DFT results

Within HSE06 + spin-orbit coupling, Ge/Al0.125Ga0.875As on GaAs(110) (remark: this method failed a lab check: barrier for electrons) is found to have a CBM of the second layer relative to the first layer of 0.055 eV. Al0.5625Ga0.4375N/In0.125Al0.125Ga0.75N on GaN(0001) was studied in HSE06 + spin-orbit coupling, where its CBM of the second layer relative to the first layer equals -0.863 eV, its calculated energy gap of the first layer equals 4.217 eV and its calculated energy gap of the second layer equals 2.932 eV. Within HSE06 + spin-orbit coupling, an InGaAs (In content 62.5%)/InPSb (Sb content 25%) heterostructure (substrate: In0.625Ga0.375As(001)) is found to have a CBM of the second layer relative to the first layer of 0.321 eV, a VBM of the first layer relative to the second layer of -0.131 eV, a calculated energy gap of the first layer of 0.520 eV and a calculated energy gap of the second layer of 0.710 eV. Within a dielectric-dependent hybrid + spin-orbit coupling, a β-(Al0.125Ga0.875)2O3/β-AlGaO3 heterostructure (substrate: β-Ga2O3(−201)) is found to have a CBM of the second layer relative to the first layer of 0.660 eV, a calculated energy gap of the first layer of 5.25 eV and a calculated energy gap of the second layer of 6.05 eV. Within HSE06 + spin-orbit coupling, a gallium arsenide/aluminum phosphide heterostructure (substrate: Al0.5Ga0.5P(001)) is found to have a CBM of the second layer relative to the first layer of -0.590 eV, a VBM of the first layer relative to the second layer of 1.34 eV, a calculated energy gap of the first layer of 1.48 eV and a calculated energy gap of the second layer of 2.23 eV. Within a dielectric-dependent hybrid + spin-orbit coupling, an yttrium indium oxide/KTa0.5Nb0.5O3 heterostructure (substrate: YInO3(001)) (remark: this method failed a lab check: barrier for electrons) is found to have a CBM of the second layer relative to the first layer of -1.57 eV. a SiGe (Ge content 56.25%)/SiGe (Ge content 34.375%) heterostructure (substrate: Si0.25Ge0.75(001)) was studied in HSE06 + spin-orbit coupling, where its CBM of the second layer relative to the first layer equals -0.211 eV, its VBM of the first layer relative to the second layer equals 0.110 eV, its calculated energy gap of the first layer equals 0.855 eV and its calculated energy gap of the second layer equals 0.754 eV. In0.5Ga0.5P/In0.375Al0.625As0.875P0.125 on GaAs(001) was studied in HSE06 + spin-orbit coupling, where its CBM of the second layer relative to the first layer equals 0.0371 eV, its VBM of the first layer relative to the second layer equals -0.217 eV, its calculated energy gap of the first layer equals 1.94 eV and its calculated energy gap of the second layer equals 1.76 eV. a GaAsP (P content 18.75%)/GaAsP (P content 75%) heterostructure (substrate: GaAs0.8125P0.1875(001)) was studied in HSE06 + spin-orbit coupling, where its CBM of the second layer relative to the first layer equals 0.045 eV, its VBM of the first layer relative to the second layer equals 0.168 eV, its calculated energy gap of the first layer equals 1.554 eV and its calculated energy gap of the second layer equals 1.767 eV. a GaAsP (P content 56.25%)/In0.0625Al0.875Ga0.0625P heterostructure (substrate: AlP0.875Sb0.125(110)) was studied in HSE06 + spin-orbit coupling, where its CBM of the second layer relative to the first layer equals -0.535 eV, its VBM of the first layer relative to the second layer equals 0.713 eV, its calculated energy gap of the first layer equals 1.999 eV and its calculated energy gap of the second layer equals 2.178 eV. Within HSE06 + spin-orbit coupling, a ZnSSe (Se content 75%)/magnesium sulfide heterostructure (substrate: GaAs(110)) is found to have a CBM of the second layer relative to the first layer of 0.655 eV, a VBM of the first layer relative to the second layer of 1.509 eV, a calculated energy gap of the first layer of 2.367 eV and a calculated energy gap of the second layer of 4.532 eV. a HgMgS (Hg content 37.5%)/Hg0.625Zn0.25Mg0.125S heterostructure (substrate: GaAs(001)) was studied in HSE06 + spin-orbit coupling, where its CBM of the second layer relative to the first layer equals -0.588 eV, its VBM of the first layer relative to the second layer equals -0.469 eV, its calculated energy gap of the first layer equals 2.363 eV and its calculated energy gap of the second layer equals 1.306 eV. a GaAsP (P content 12.5%)/AlAsP (P content 12.5%) heterostructure (substrate: AlAs0.875P0.125(001)) was studied in HSE06 + spin-orbit coupling, where its CBM of the second layer relative to the first layer equals -0.039 eV, its VBM of the first layer relative to the second layer equals 0.602 eV, its calculated energy gap of the first layer equals 1.427 eV and its calculated energy gap of the second layer equals 1.990 eV. Within HSE06 + spin-orbit coupling, a Hg0.375Mg0.625Se0.0625Te0.9375/cadmium telluride heterostructure (substrate: CdTe(001)) is found to have a CBM of the second layer relative to the first layer of 0.032 eV, a VBM of the first layer relative to the second layer of -0.157 eV, a calculated energy gap of the first layer of 1.391 eV and a calculated energy gap of the second layer of 1.266 eV. Within HSE06 + spin-orbit coupling, In0.6875Al0.3125As0.25P0.75/In0.9375Ga0.0625P on InP(001) is found to have a CBM of the second layer relative to the first layer of -0.300 eV, a VBM of the first layer relative to the second layer of 0.022 eV, a calculated energy gap of the first layer of 1.644 eV and a calculated energy gap of the second layer of 1.365 eV. an InGaSb (In content 18.75%)/gallium antimonide heterostructure (substrate: GaSb(001)) was studied in HSE06 + spin-orbit coupling, where its CBM of the second layer relative to the first layer equals 0.0987 eV, its VBM of the first layer relative to the second layer equals 0.0653 eV, its calculated energy gap of the first layer equals 0.425 eV and its calculated energy gap of the second layer equals 0.589 eV. Within a dielectric-dependent hybrid + spin-orbit coupling, a potassium tantalate/KTa0.75Nb0.25O3 heterostructure (substrate: SrTiO3(001)) (remark: this method failed a lab check: barrier for electrons) is found to have a CBM of the second layer relative to the first layer of -0.247 eV. Within a dielectric-dependent hybrid + spin-orbit coupling, a Ba0.5Sr0.5HfO3/BaSn0.75Ge0.25O3 heterostructure (substrate: Ba0.5Sr0.5HfO3(001)) (remark: this method failed a lab check: barrier for electrons) is found to have a CBM of the second layer relative to the first layer of -3.541 eV. Within HSE06 + spin-orbit coupling, a Zn0.625Cd0.375S0.8125Se0.1875/ZnCdS (Zn content 50%) heterostructure (substrate: Zn0.5Cd0.5S(001)) is found to have a CBM of the second layer relative to the first layer of -0.0818 eV, a VBM of the first layer relative to the second layer of 0.180 eV, a calculated energy gap of the first layer of 2.50 eV and a calculated energy gap of the second layer of 2.60 eV. Within HSE06 + spin-orbit coupling, GaAs0.375P0.625/AlP on In0.0625Al0.9375P(001) is found to have a CBM of the second layer relative to the first layer of -0.650 eV, a VBM of the first layer relative to the second layer of 0.848 eV, a calculated energy gap of the first layer of 2.005 eV and a calculated energy gap of the second layer of 2.204 eV. an AlGaAs (Al content 12.5%)/AlGaAs (Al content 62.5%) heterostructure (substrate: Al0.375Ga0.625As(001)) was studied in HSE06 + spin-orbit coupling, where its CBM of the second layer relative to the first layer equals 0.238 eV, its VBM of the first layer relative to the second layer equals 0.292 eV, its calculated energy gap of the first layer equals 1.43 eV and its calculated energy gap of the second layer equals 1.96 eV. an InGaAs (In content 68.75%)/In0.5625Ga0.4375P0.5625Sb0.4375 heterostructure (substrate: In0.6875Ga0.3125As(001)) was studied in HSE06 + spin-orbit coupling, where its CBM of the second layer relative to the first layer equals 0.568 eV, its VBM of the first layer relative to the second layer equals -0.215 eV, its calculated energy gap of the first layer equals 0.457 eV and its calculated energy gap of the second layer equals 0.810 eV. a bismuth scandate/Sr0.5Ca0.5Zr0.25Sn0.75O3 heterostructure (substrate: KTaO3(001)) was studied in a dielectric-dependent hybrid + spin-orbit coupling (remark: this method failed a lab check: barrier for electrons), where its CBM of the second layer relative to the first layer equals 0.551 eV. an indium phosphide/Al0.8125Ga0.1875P0.25Sb0.75 heterostructure (substrate: InP(001)) was studied in HSE06 + spin-orbit coupling, where its CBM of the second layer relative to the first layer equals 0.595 eV, its VBM of the first layer relative to the second layer equals -0.718 eV, its calculated energy gap of the first layer equals 1.384 eV and its calculated energy gap of the second layer equals 1.261 eV.